DFT results

PBE predicts that GePt2Si3Zr2 (Pm, no. 6) has a unit-cell volume of 133.1 Å³ and a number of formula units Z of 1. r2SCAN+D3(BJ) predicts that tetraiodosilane (I-42m, no. 121) has a unit-cell volume of 435.3 Å³ and a number of atoms in the cell of 10. r2SCAN gives Ag2ScRuO5 (P-1) a unit-cell volume (Z = 2) of 256.5 Å³ and a volume per atom of 14.25 Å³. r2SCAN gives LiSnS2 (R-3m) a unit-cell volume (hexagonal axes, Z = 3) of 233.4 Å³ and a volume per atom of 19.45 Å³. PET-OMat-S (machine-learned potential) predicts that lead tin telluride (PbSn4Te5) (R-3m, no. 166) has a unit-cell volume (hexagonal axes, 30 atoms) of 1001 Å³ and a volume per atom of 33.38 Å³. r2SCAN+SOC gives BaCaLa (P4/nmm) a unit-cell volume of 287.5 Å³, a number of formula units Z of 2 and a volume per atom of 47.92 Å³. r2SCAN predicts that Mn5Ni8Cu3Ga4 intermetallic (I4mm, no. 107) has a unit-cell volume of 482.8 Å³ and a number of atoms in the cell of 40. PBEsol gives Mg2S2SnTe (P3m1, no. 156) a unit-cell volume of 132.8 Å³ and a number of atoms in the cell of 6. TPSS predicts that Ge2SiSn (Pmm2, no. 25) has a unit-cell volume of 102.6 Å³ and a number of formula units Z of 1. r2SCAN gives Ce5Sn3 (I4/mcm) a unit-cell volume (Z = 4) of 1001 Å³. r2SCAN+rVV10 gives rubidium chromium phosphide (Rb2CrP2) (C2/m, no. 12) a unit-cell volume of 583.0 Å³, a number of formula units Z of 4 and a volume per atom of 29.15 Å³. PBEsol predicts that TiNbRu2Al4 intermetallic (P-4m2, no. 115) has a unit-cell volume of 117.6 Å³ and a number of formula units Z of 1. HSE06 predicts that Ga7HLiN7 (P3m1, no. 156) has a unit-cell volume of 181.8 Å³ and a number of formula units Z of 1. PBEsol predicts that copper thallium aluminum selenide (Cu2TlAlSe4) (Aem2, no. 39) has a unit-cell volume of 746.1 Å³, a number of atoms in the cell of 32 and a volume per atom of 23.31 Å³. r2SCAN+D3(BJ) gives Re3S4Se2 (P3m1, no. 156) a unit-cell volume of 175.2 Å³, a number of formula units Z of 1 and a volume per atom of 19.47 Å³. PBEsol predicts that TaO2H (P4/mmm) has a unit-cell volume (4 atoms) of 55.96 Å³.